First-principles data

Within r2SCAN+rVV10, monoclinic Br6TaTl [No. 15] is found to have a unit cell volume of 1030 Å³ and a number of atoms in the cell of 32. Within HSE06, Na2ZrSO6 [R-3] is found to have a unit cell volume (hexagonal axes, Z = 3) of 302.2 Å³. Within r2SCAN+rVV10, monoclinic AsClSSn3 [No. 11] is found to have a cell volume (12 atoms) of 314.0 Å³. Within r2SCAN, rhombohedral Li3BN2 (lithium boronitride) [No. 166] is found to have a unit cell volume (hexagonal axes) of 163.8 Å³ and a number of atoms in the cell of 18. Within BLYP, tetragonal AuLa2Zn [No. 123] is found to have a volume of the unit cell of 112.2 Å³ and a number of atoms in the cell of 4. monoclinic HfCl4 (hafnium(IV) chloride) [No. 13] was studied in rVV10, where its volume of the unit cell equals 267.2 Å³ and its number of atoms in the cell equals 10. Within r2SCAN, monoclinic GeSi5Ti3 [No. 5] is found to have a cell volume V (Z = 2) of 257.0 Å³ and a volume per atom of 14.28 Å³. tetragonal Ba3Ge2 [No. 96] was studied in PBEsol, where its unit cell volume equals 664.6 Å³, its number of formula units Z equals 4 and its volume per atom equals 33.23 Å³. Within r2SCAN+rVV10, tetragonal AgBaFTe [No. 129] is found to have a cell volume V of 195.8 Å³ and a number of formula units Z of 2. Within PBEsol, monoclinic Al2GaPSb2 [No. 8] is found to have a unit cell volume of 308.7 Å³ and a number of formula units Z of 2. Within r2SCAN, Li2AcBSe3S [Cm] is found to have a unit cell volume (16 atoms) of 338.4 Å³. Within r2SCAN, tetragonal Cu2O4Y [No. 88] is found to have a cell volume of 304.2 Å³ and a number of formula units Z of 4. Within PET-OMat-S (machine-learned potential), Sc2NiIn2Sn4 [Cmmm] is found to have a unit-cell volume of 406.7 Å³ and a number of atoms in the cell of 18. Within r2SCAN, monoclinic F11HgOs2 [No. 12] is found to have a volume of the conventional unit cell (Z = 4) of 922.9 Å³. Within r2SCAN, tetragonal GeO3Ti [No. 87] is found to have a unit cell volume (Z = 8) of 559.9 Å³. Within r2SCAN+rVV10, orthorhombic HgSe2TeTl4 [No. 72] is found to have a cell volume V (32 atoms) of 963.8 Å³. Within AM05, cubic InLi2Pt [No. 216] is found to have a cell volume of 248.0 Å³, a number of formula units Z of 4 and a volume per atom of 15.50 Å³. Within MACE-MPA-0 (machine-learned potential), SrAl [R-3m] is found to have a conventional cell volume (hexagonal axes, 12 atoms) of 440.8 Å³. Within PBE, tetragonal HfMg2O6Zr [No. 123] is found to have a unit cell volume (10 atoms) of 136.6 Å³. Within r2SCAN+U, PbFeV5O11 [Cmc21] is found to have a unit cell volume (Z = 4) of 779.0 Å³. Within vdW-DF-C09, tetragonal Cu2Ti [No. 129] is found to have a unit cell volume of 77.90 Å³ and a number of formula units Z of 2. Within r2SCAN, tetragonal BGeLiO4 [No. 82] is found to have a unit cell volume (Z = 2) of 140.3 Å³. tetragonal Hg2Mg2Sr [No. 139] was studied in r2SCAN, where its conventional cell volume equals 263.3 Å³ and its number of atoms in the cell equals 10. Ti2SnC [R3m] was studied in PET-OMat-S (machine-learned potential), where its unit-cell volume (hexagonal axes, 12 atoms) equals 181.2 Å³ and its volume per atom equals 15.10 Å³. orthorhombic CrK2MnP2 [No. 49] was studied in r2SCAN, where its cell volume equals 271.9 Å³, its number of formula units Z equals 2 and its volume per atom equals 22.66 Å³. tetragonal ordered Ge0.5Sn0.5Br2 [No. 129] was studied in rVV10, where its conventional cell volume (12 atoms) equals 458.3 Å³. Within PBEsol, trigonal AlAs3In3P [No. 156] is found to have a unit cell volume of 208.5 Å³, a number of formula units Z of 1 and a volume per atom of 26.07 Å³. tetragonal Ag2AlZn2 [No. 139] was studied in PBEsol, where its unit cell volume (Z = 2) equals 155.4 Å³. wurtz-stannite AgCd2GaS4 was studied in SCAN (remark: doubtful: the cell isn't fully relaxed), where its unit cell volume (16 atoms) equals 372.6 Å³. rhombohedral Cl6GeNa2Zn [No. 146] was studied in r2SCAN+SOC, where its unit-cell volume (hexagonal axes, 30 atoms) equals 778.3 Å³. trigonal Au2CuInPd [No. 156] was studied in LDA, where its unit cell volume equals 86.74 Å³ and its number of formula units Z equals 1. Within r2SCAN, orthorhombic LaO3Sr2 [No. 62] is found to have a cell volume V (Z = 4) of 494.4 Å³.